First-principles data

orthorhombic In₂AmTe₄ [Cccm] was studied in r2SCAN+rVV10, where its number of electrons in occupied 5s states per Te atom equals 1.7, its Te 5s-band center vs. EF (occupied states) equals -11.61 eV, its number of electrons in occupied 5p states per Te atom equals 4.3 and its Te 5p-band center vs. EF (occupied states) equals -3.03 eV.
Within r2SCAN+SOC, orthorhombic La₂PtCuZn₄ [Amm2] is found to have a mean atomic volume of 19.5 Å³/atom.
Ra2HgO2Br2 [C2/m] was studied in r2SCAN+rVV10 shifted to the HSE06 gap, where its lowest photon energy with direct absorption coefficient α_dir ≥ 1 μm⁻¹ equals 4.95 eV, its theoretical onset–gap separation (E_onset − E_gap) equals 0.37 eV, its lowest photon energy with direct absorption coefficient α_dir ≥ 10 μm⁻¹ equals 5.56 eV, its linear absorption coefficient (direct transitions, 589 nm) equals 0.00 per μm and its ideal solar cell efficiency η (thickness L = 0.5 μm, direct absorption) equals 0.0 %.
cubic FeSi [Pm3̄m] (+3% biaxial strain parallel to (001)) was studied in HISS, where its mean atomic volume equals 10.2 Å³/atom.
rhombohedral Sc₂MgO [R3m] was studied in DFT (r2SCAN), where its real part of the dielectric function at 633 nm equals -4.0 and its ε″(633 nm) equals 12.
Within DFT (r2SCAN), the (1 0 0) face of tetragonal Ti₂VIn [P4/mmm] (outermost layer half a plane of Ti, subsurface VIn) is found to have an electron work function of 3.46 eV.
Within r2SCAN+rVV10, the (0 2 1) face of orthorhombic CaBi₂ [Cmcm] (outermost layer Bi, subsurface Bi and Ca) is found to have a surface relaxation Δz of the outer Bi atoms (relative to the slab center, outward positive) of -0.06 angstrom.
Within r2SCAN+rVV10, germanium-arsenic-tellurium-selenium glass (21 at.% Ge, 26 at.% As, 43 at.% Te and 10 at.% Se) (remark: a learned potential made the glass) is found to have a harmonic lattice specific heat CV at 100 K of 0.190 kJ/(kg K), a harmonic lattice specific heat CV at 150 K of 0.221 kJ/(kg K), a harmonic lattice specific heat CV at 200 K of 0.234 kJ/(kg K), a harmonic lattice specific heat CV at 250 K of 0.242 kJ/(kg K), a harmonic lattice specific heat CV at 300 K of 0.246 kJ/(kg K) and a harmonic lattice specific heat CV at 400 K of 0.250 kJ/(kg K).